Calculated properties

| Crystal | Space group | Case | Theory | Mobility of electrons in the photodiode [cm²/(V s)] | Mobility of holes in the photodiode [cm²/(V s)] |
|---|---|---|---|---|---|
| SnSiSe₃ | C2/m, monoclinic | - | AMSET (on HSE06's bands) | 92.7 | 14.6 |
| Sr₃SbN | P6₃/mmc, hexagonal | wavelength: 980, thickness: 1500, diameter: 30, bias: 3, gap: HSE06, bands: semilocal | AMSET (on r2SCAN's bands) | 36.6 | 66.1 |
| BaAg₄Te₃ | P4/mmm, tetragonal | - | AMSET (on HSE06's bands) | 97.1 | 25.6 |